Simulation summary

We ran HSE06 on LiAlS2 (lithium aluminum disulfide) in I-42d, tetragonal and found that its unit-cell volume is 317.3 Å³, its number of formula units Z is 4 and its volume per atom is 19.83 Å³.
When Ge3La5 in P6_3/mcm, hexagonal is calculated with r2SCAN, the unit-cell volume (Z = 2) is 490.9 Å³.